compound, system, functional, remark, adsorption energy of H2O on a metal or metalloid ion [eV], adsorption energy of CO on a metal or metalloid ion less that of H2O [eV]
double perovskite Ca2ScOsO6 (100), on: cation, r2SCAN, with the H2O split, -2.28, 0.64